| Crystal | Symmetry | Functional | Result |
|---|---|---|---|
| chalcopyrite-type BeSiP$_{2}$ | - | DFT-r2SCAN | convex hull distance ΔE$_{hull}$ 0.0 meV/atom; cohesive energy per atom 4.26 eV/atom; D$_{calc}$ 2.46 g/cm^3 |
| Zn$_{5}$SSe$_{2}$Te$_{2}$ | R3m, #160 | DFT-PBEsol | lowest zone-centre optic mode frequency (negative when imaginary) 31.69 cm-1; average lattice thermal conductivity at 300 K 8.559 W/mK; κ$_{lat}$ ⊥ c at 300 K 9.668 W/mK; isotropic average of the lattice thermal conductivity tensor at 300 K in the absence of isotopic disorder 8.859 W/mK |